Calculated properties

| Formula | Symmetry | Functional | Remark | Net magnetic moment [μB per formula unit] |
|---|---|---|---|---|
| ZrV2Se6 | P-31m | DFT-LDA | another spin order may be lower | 2.11 |
| rocksalt manganese(II) oxide | Fm3̄m, no. 225 | r2SCAN+rVV10 | - | 0.00 |
| TaNbW2S8 | Pmm2 | r2SCAN+rVV10 | - | 0.00 |
| orthorhombic BaPa₂Re₂N₈ (barium protactinium rhenium nitride) | Pmma, no. 51 | r2SCAN+rVV10 | the magnetic order is undecided | 0.00 |
| Ca5Sn3O | I4/mcm | r2SCAN meta-GGA | - | 0.42 |
| monoclinic SrHf₁₈C₄N₁₇ | C2/m, no. 12 | r2SCAN meta-GGA | - | 0.00 |
| trigonal Rb₄Ag₃O₂ (rubidium silver oxide) | P321, no. 150 | r2SCAN+rVV10 | the magnetic order is undecided | 0.00 |
| Zr34Mo2O37 | Amm2 | r2SCAN meta-GGA | the magnetic order is undecided | 0.61 |
| Ir12CoNi2 | I4/m | TM | another spin order may be lower | 3.32 |
| monoclinic CoVSiO₅ | Cc, no. 9 | r2SCAN+U | - | 0.00 |
| hexagonal Mg-Mn-Ni compound Mg₂MnNi₃ | P6₃/mmc, no. 194 | HISS | - | 4.60 |
| monoclinic Zr₂Se₂S | C2/m, no. 12 | r2SCAN meta-GGA | - | 0.00 |